Calculated properties

Calculations on 1L MoSe2 in contact with V(110) with r2SCAN+rVV10 with HSE06 band edges (remark: this method failed a lab check: a barrier's change between two contacts, against spectra) yield an electron barrier of 0.847 eV and a hole barrier of 0.958 eV.
With r2SCAN with HSE06 band edges, we obtain for a S_In center in tetragonal AgInS2 (in the growth that favours it most) a formation energy with Fermi level in mid gap of 2.31 eV.